Calculated properties

r2SCAN+U, with HSE06's ε∞ gives monoclinic Cu₃GeNa₆O₁₂Ti₂ (space group C2/m) an ε(0) of 18.7. PBEsol predicts that monoclinic NbO₄Y (space group P2/c) has an ε(0) of 17.1.